{"formula": "PbMn₂Cl₆", "sg": "P-31m", "xc": "PBEsol+DMFT", "calculated band-gap energy [eV]": 4.21}
{"formula": "K2AgIn3Se6", "sg": "C2/c", "xc": "DFT-PBE", "formation energy [eV atom⁻¹]": -0.76}
{"formula": "Ca3Pr2Pb4", "sg": "P21/c", "xc": "DFT-r2SCAN", "average volume per atom [Å3/atom]": 31.6}
{"formula": "Zn2SnS2Se", "sg": "P3m1", "xc": "DFT-PBEsol", "calculated band-gap energy [eV]": 0.83}
{"formula": "RbB₆", "sg": "Pm-3m", "xc": "DFT-r2SCAN", "volume-normalised absorption cross-section of a small spherical particle in water over 400–700 nm [μm²/μm³]": 6.9, "volume-normalised absorption cross-section of a small spherical particle in water over 700–1350 nm [μm²/μm³]": 40}
{"formula": "Al₉CrO₁₂(BO₃)₂", "sg": "P1", "xc": "r2SCAN+U", "main component Vzz of the EFG tensor at Cr [×10²¹ V/m²]": -2.68, "chromium electric field gradient (EFG) asymmetry parameter": 0.31, "absolute value of the nuclear quadrupole coupling constant of chromium [MHz]": 9.73, "highest NQR transition frequency for Cr [MHz]": 4.94}
{"formula": "Cu₂CoO₃", "sg": "Pmmn", "xc": "DFT-HSE06", "maximum absolute site-projected moment within Co spheres [μ_B]": 2.58, "maximum absolute site-projected moment within Cu spheres [μ_B]": 0.69}
{"formula": "CaRh₆Sb₃As", "sg": "P-6m2", "xc": "DFT-r2SCAN", "imaginary dielectric function ε2 (interband only) at 3 eV": 13, "imaginary dielectric function ε2 (interband only) at 5 eV": 8.2}
{"formula": "La4RuCd", "sg": "F-43m", "xc": "DFT-r2SCAN", "average volume of lanthanum atoms by Bader partitioning [Å³]": 28.9, "average volume of ruthenium atoms by Bader partitioning [Å³]": 29.6, "average volume of cadmium atoms by Bader partitioning [Å³]": 33.3}
{"formula": "TiGa₆", "sg": "P6₃/mmc", "xc": "r2SCAN+DMFT at 600 K with a fixed double counting, paramagnetic", "DMFT gap in the paramagnetic phase [eV]": 0.0, "m*/m_DFT from DMFT": 1.06, "DMFT electronic specific heat coefficient per formula unit [mJ/(mol K²)]": 8.2, "largest equal-time local moment along one axis in DMFT [μ_B]": 1.61, "largest screened local moment along one axis from paramagnetic DMFT [μ_B]": 0.09}
{"formula": "Mn₆Te₅S", "sg": "R32", "xc": "DFT-PBEsol", "remark": "not the ground state", "incompressibility [GPa]": 41}
{"formula": "C₂₄H₁₄F₁₂N₄O₈Rh₂", "sg": "P-1", "xc": "r2SCAN+rVV10 shifted to the HSE06 gap", "long-wavelength limit of the optical refractive index n∞": 2.09, "high-frequency relative permittivity": 4.39, "birefringence Δn at long wavelengths": 1.240, "birefringence (λ = 589 nm)": 1.902, "direct optical absorption onset E_onset at 1 μm⁻¹ [eV]": 1.46}
{"formula": "Tl₄O₃", "sg": "P2₁/m", "xc": "DFT-HSE06", "calculated band-gap energy [eV]": 1.27}
{"formula": "Hg4TeS3", "sg": "Pmn21", "case": "holes", "xc": "r2SCAN + spin-orbit coupling", "remark": "The undoped crystal's own electrons and holes change the coefficient by 10 μV/K or more up to 10¹⁹ per cm³ at 300 K, up to 10²⁰ at 600 K and up to 10²⁰ at 900 K, and the second set's often at heavier doping and lower temperature too. Those values, of which some even have their sign reversed, hang on the gap, and on giving electrons and holes the same relaxation time. r2SCAN usually makes a gap too narrow", "(S²σ/τ)_max at T = 300 K [×10¹⁰ W/(m K² s)]": 6.5, "(S²σ/τ)_max at T = 600 K [×10¹⁰ W/(m K² s)]": 20, "(S²σ/τ)_max at T = 900 K [×10¹⁰ W/(m K² s)]": 32}
{"formula": "ScMgPtZn", "sg": "F-43m", "xc": "DFT-r2SCAN", "DOS at the Fermi level [per eV per atom]": 0.48}
{"formula": "C6H7K2NO9S", "sg": "P-1", "xc": "r2SCAN+rVV10", "C24 [GPa]": -2.2, "C25 [GPa]": -1.3, "C26 [GPa]": 0.4, "C34 [GPa]": -4.9, "C35 [GPa]": -3.2, "C36 [GPa]": 0.2}